Calculated properties

Formula, Space group, Theory, Remark, Result
Hf4TiC5, No. 87, DFT-r2SCAN, -, elastic modulus c11 508 GPa; elastic modulus c12 118 GPa; elastic modulus c13 112 GPa; elastic modulus c33 512 GPa; elastic modulus c44 183 GPa; elastic modulus c66 188 GPa
Pt3Cu2Zn4, No. 12, DFT-r2SCAN, -, elastic modulus c46 -0.6 GPa
MgMn(CO3)2, R-3, r2SCAN+U, -, elastic modulus c15 -2.6 GPa
SrCaAg3, No. 63, DFT-r2SCAN, -, elastic modulus c11 41.7 GPa; elastic modulus c12 28.2 GPa; elastic modulus c13 31.0 GPa; elastic modulus c22 70.7 GPa; elastic modulus c23 42.5 GPa; elastic modulus c33 67.5 GPa
Pd9Zn2In, No. 123, DFT-r2SCAN, -, elastic modulus c11 188 GPa; elastic modulus c12 152 GPa; elastic modulus c13 161 GPa; elastic modulus c33 180 GPa; elastic modulus c44 62.1 GPa; elastic modulus c66 55.4 GPa
Hf3NiAu2Al3, P-62m, DFT-r2SCAN, -, elastic modulus c11 236 GPa; elastic modulus c12 100 GPa; elastic modulus c13 128 GPa; elastic modulus c33 214 GPa; elastic modulus c44 111 GPa
Ca2Sb2O2Se3, No. 12, DFT-r2SCAN, elastically unstable, elastic modulus c44 13.8 GPa; elastic modulus c55 38.7 GPa; elastic modulus c66 -13.5 GPa; elastic modulus c15 4.7 GPa; elastic modulus c25 9.8 GPa; elastic modulus c35 9.5 GPa
MgFe6Ga6, No. 71, DFT-r2SCAN, -, elastic modulus c44 38.2 GPa; elastic modulus c55 75.8 GPa; elastic modulus c66 42.2 GPa
beta-VO(PO4), No. 62, DFT-r2SCAN, -, elastic modulus c11 59.1 GPa; elastic modulus c12 35.5 GPa; elastic modulus c13 20.6 GPa; elastic modulus c22 251 GPa; elastic modulus c23 32.7 GPa; elastic modulus c33 60.6 GPa
Ba3LaS4, No. 13, r2SCAN+rVV10, -, elastic modulus c44 43.4 GPa; elastic modulus c55 43.5 GPa; elastic modulus c66 31.1 GPa; elastic modulus c15 -15.9 GPa; elastic modulus c25 16.2 GPa; elastic modulus c35 0.2 GPa
BaHfGe2O7, No. 5, DFT-r2SCAN, -, elastic modulus c44 81.5 GPa; elastic modulus c55 76.3 GPa; elastic modulus c66 43.4 GPa; elastic modulus c15 -1.7 GPa; elastic modulus c25 38.7 GPa; elastic modulus c35 20.0 GPa
CsCuO2, No. 63, DFT-r2SCAN, -, elastic modulus c11 31.9 GPa; elastic modulus c12 28.1 GPa; elastic modulus c13 14.0 GPa; elastic modulus c22 53.4 GPa; elastic modulus c23 18.2 GPa; elastic modulus c33 158 GPa
Ca2CuAg, No. 11, DFT-r2SCAN, -, elastic modulus c44 21.7 GPa; elastic modulus c55 17.2 GPa; elastic modulus c66 23.4 GPa; elastic modulus c15 3.2 GPa; elastic modulus c25 0.1 GPa; elastic modulus c35 -5.0 GPa
SrMgAgZn2, Imm2, DFT-r2SCAN, -, elastic modulus c44 25.0 GPa; elastic modulus c55 25.4 GPa; elastic modulus c66 21.5 GPa
CaSc2Au4Al, No. 166, DFT-r2SCAN, -, elastic modulus c11 158 GPa; elastic modulus c12 66.8 GPa; elastic modulus c13 50.5 GPa; elastic modulus c33 68.5 GPa; elastic modulus c44 22.3 GPa; elastic modulus c14 -6.8 GPa
Y3RhAg2In3, No. 189, DFT-r2SCAN, -, elastic modulus c11 132 GPa; elastic modulus c12 62.6 GPa; elastic modulus c13 72.9 GPa; elastic modulus c33 96.8 GPa; elastic modulus c44 50.3 GPa